First-principles data

EAM (force field) predicts that Co5 Pd1 (space group P-6m2, hexagonal) has a volume of the unit cell (Z = 1) of 71.27 Å³.
PET-MAD-S 1.6 (machine-learned potential) predicts that Cu1 S8 Sc5 (space group F-43m, cubic) has a volume of the unit cell of 1187 Å³ and a number of atoms in the cell of 56.
rVV10 gives S3 Ta1 Tl1 (space group Pnma, orthorhombic) a volume of the unit cell of 478.4 Å³, a number of atoms in the cell of 20 and a volume per atom of 23.92 Å³.
SOGGA gives In1 O2 Ti4 Zn1 (space group P-6m2, hexagonal) a volume of the unit cell (Z = 1) of 106.1 Å³.